PtSnO4 [P2/m] was studied in r2SCAN meta-GGA, where its low-frequency dielectric constant equals 11.2. Within r2SCAN meta-GGA, Co5Ga2Ge2 [R-3m] is found to have a net magnetic moment μ of 0.00 μB/atom. Within r2SCAN + spin-orbit coupling, SrZn2P2 [P-3m1] is found to have a hole-band spin splitting of 0.00 meV, a valence-band linear Rashba/Dresselhaus spin-splitting coefficient of 0.00 eV Å, an energy separation of the spin-split conduction bands of 0.00 meV and a CB spin-splitting coefficient α of 0.00 eV Å. PrBi2O4Br [P4/mmm] (T/K = 600) was studied in r2SCAN meta-GGA, where its median group velocity of heat-carrying phonons along the direction of highest thermal conductivity equals 1.9 km s⁻¹ and its median τ of heat-carrying phonons along the κ_max direction equals 6.0 ps. Within r2SCAN meta-GGA, FeSeS [Pmn2_1] (T/K = 600) is found to have a κ_L,a of 16 W/(m K), a phonon thermal conductivity along b of 12 W/(m K) and a κ_lat (c axis) of 13 W/(m K). Within r2SCAN meta-GGA, Y2Zr2Cu2O [I4/mmm] is found to have an average volume per atom of 19.3 Å³ per atom. Within B3LYP, Ir2WO6 [P2/c] is found to have a calculated band-gap energy of 1.20 eV. Within DFT (PBEsol), Zr3CuN [Cmcm] is found to have an average volume per atom of 16.1 Å³ per atom. Within r2SCAN+rVV10, Y8Ge3BiTe4 [R-3m] is found to have an interband contribution to ε_2 at 3 eV of 8.1 and an interband contribution to ε_2 at 5 eV of 10. Within r2SCAN+D3(BJ), WMoSSe2Te [P3m1] (+2% biaxial strain in the (0001) plane) is found to have an average volume per atom of 21.6 Å³ per atom. Within r2SCAN+U, the neutral O vacancy (V_O) in SrNi4O8 [R-3m] (6c position, (x, y, z) = (0, 0, 0.22), oxygen-rich environment) is found to have a defect formation enthalpy ΔH_f of 1.03 eV. Y3Ni6Ga2 [Im-3m] was studied in r2SCAN meta-GGA, where its Y 4d PDOS at E_F (states/eV/Y atom) equals 0.71, its Ni 3d PDOS at E_F (states/eV/Ni atom) equals 0.44, its Ga 4s PDOS at E_F (states/eV/Ga atom) equals 0.034 and its Ga 4p PDOS at E_F (states/eV/Ga atom) equals 0.64. MgUF6 [Fm-3m] was studied in r2SCAN+U shifted to the HSE06 gap, where its long-wavelength limit of the optical refractive index n_∞ equals 1.41, its ε_∞ equals 2.00, its real refractive index (589 nm) equals 1.42, its V-number equals 68, its E_onset (direct absorption, α = 1/μm) equals 6.81 eV and its calculated absorption onset energy minus bandgap equals 3.20 eV. Bi2WO4(TeO3)2 [C2/c] was studied in GW (G0W0@r2SCAN), where its calculated band-gap energy equals 4.33 eV. La4Ni3Au [Pmm2] was studied in r2SCAN meta-GGA, where its C44 equals 24.9 GPa, its C55 equals 12.3 GPa and its C66 equals 15.7 GPa. Ca2Rh2Zn [C2/c] was studied in r2SCAN meta-GGA, where its ΔH_f equals -0.46 eV/atom. Zn4TeS3 [R3m] was studied in r2SCAN+rVV10, where its net magnetic moment μ equals 0.00 μB/atom. Within r2SCAN meta-GGA, liberite (lithium beryllium silicate) is found to have a C44 of 94.7 GPa, a C55 of 90.6 GPa, a C66 of 63.7 GPa, a C15 of -0.9 GPa, a C25 of -0.7 GPa and a C35 of 1.2 GPa. MnS(100) covered by Cu(100) was studied in r2SCAN+rVV10, where its minimum interfacial distance equals 2.53 Å and its interface dipole barrier equals 1.04 eV. Ni3Sn-type Ti3In was studied in r2SCAN meta-GGA, where its Fermi-level density of states equals 0.68 per eV per atom. BiClF2 [Cmcm] was studied in r2SCAN+rVV10, where its average volume per atom equals 17.0 Å³ per atom. ScAgAl [P-6m2] was studied in HSE06 hybrid DFT, where its lowest ω_opt(Γ) (< 0 if imaginary) equals 123.3 cm^-1. Within r2SCAN+rVV10, KNaCeBr6 [P4_2nm] is found to have a V_zz at the K nucleus of 0.36 ×10²¹ V/m², a K-site field-gradient asymmetry parameter of 0.98, a modulus of the potassium nuclear quadrupole coupling e²Qq/h of 0.522 MHz, a highest NQR transition frequency for K of 0.300 MHz, a V_zz at the Na nucleus of 0.068 ×10²¹ V/m² and a Na-site field-gradient asymmetry parameter of 0.37. LiFeAlH6 [P6_3] was studied in DFT (PBEsol), where its net magnetic moment μ equals 0.00 μB/atom. Within r2SCAN meta-GGA, BaAgSn [P6_3/mmc] is found to have an optical absorption per unit volume of a small spherical particle in water between 400 and 700 nm of 31 μm²/μm³ and an optical absorption per unit volume of a small spherical particle in water between 700 and 1350 nm of 4.8 μm²/μm³. Within r2SCAN meta-GGA, ScZrFe4 [F-43m] is found to have an average volume per atom of 14.7 Å³ per atom. B2 LuAg was studied in r2SCAN meta-GGA, where its average volume per atom equals 22.2 Å³ per atom. P-type conduction in Hf2ZrPt4Sb4 [I-42m] was studied in HSE06 + spin-orbit coupling, where its maximum power factor per unit relaxation time (PF/τ) for Seebeck magnitudes ≥ 100 μV/K at 300 K equals 11 ×10¹⁰ W/(m K² s). C6F4I2 [P2_1/c] (+2% isotropic strain within the (001) plane) was studied in HSE06+D3, where its longest F bond length in the first coordination shell equals 1.338 Å. An isolated Rh solute atom in orthorhombic palladium diselenide was studied in r2SCAN+rVV10 (remark: it replaces Pd), where its heat of solution ΔH_sol at the solubility limit equals 0.73 eV and its solute misfit volume equals -5.0 Å³ per solute atom. Mg6ZnAl2 [P-62m] was studied in r2SCAN meta-GGA, where its modulus of the aluminum nuclear quadrupole coupling e²Qq/h equals 7.49 MHz and its highest NQR transition frequency for Al equals 2.25 MHz. Sr2NiReO6 [I4/m] was studied in HSE06 hybrid DFT, where its maximum absolute site-projected moment within Ni spheres equals 1.74 μ_B and its maximum absolute site-projected moment within Re spheres equals 0.46 μ_B.